Pt4PdBa2Sb3 in P-4m2 / r2SCAN / conventional cell volume 234.5 Å³ / number of formula units Z 1 / volume per atom 23.45 Å³
Zn2Hg3Se2Te3 in R3m / PET-OMAD-S (machine-learned potential) / unit cell volume (hexagonal axes) 887.8 Å³ / number of atoms in the cell 30
K4Se3S in P3m1 / HSE06 / unit cell volume 270.7 Å³ / number of atoms in the cell 8
AlNb4C2 in Cmcm / r2SCAN / unit-cell volume (28 atoms) 393.1 Å³
YSH in P-6m2 / PBEsol / cell volume 43.67 Å³ / number of atoms in the cell 3
AgVO8I2 in Pccn / PBE / cell volume V 2907 Å³ / number of formula units Z 16 / volume per atom 15.14 Å³
AlGa5Pt6 in P-62m / r2SCAN / cell volume (12 atoms) 202.0 Å³
A15 Nb3Sn in Pm-3n / revPBE / volume of the unit cell (Z = 2) 153.5 Å³
Os4NiVSc2B2 in P4/mbm / PBEsol / volume of the unit cell (20 atoms) 252.0 Å³ / volume per atom 12.60 Å³
SnMn4C2As in P-6m2 / PBEsol (remark: not the ground state) / conventional cell volume (8 atoms) 91.81 Å³
Bi2Ba3C7 in I4/mmm / MACE-MPA-0 (machine-learned potential) / unit cell volume (24 atoms) 499.4 Å³ / volume per atom 20.81 Å³
K2TaNbO6 in P4/mmm / revPBE / unit cell volume 132.8 Å³ / number of formula units Z 1 / volume per atom 13.28 Å³